Calculated properties

Compound, Symmetry, Case, Method, Result
InLiMgPd, "F-43m, #216", pair: In Mg, "PET-MAD, in a cluster expansion on structures that the potential relaxed and DFT didn't", disordering temperature T_dis (MLIP-CE) 960 K; temperature of complete disorder from a cluster expansion fitted to a machine-learned potential 1070 K; cluster-expansion antisite content at 1000 K based on a machine-learning force field 42.4 %; E_ord (MLIP-CE) 32 meV/atom
AsGe2Ni3Pd3, "P-62m, #189", pair: Ni Pd, "PET-OMATPES, in a cluster expansion on structures that the potential relaxed and DFT didn't", disordering temperature T_dis (MLIP-CE) 1378 K; cluster-expansion antisite content at 1000 K based on a machine-learning force field 13.9 %; E_ord (MLIP-CE) 62 meV/atom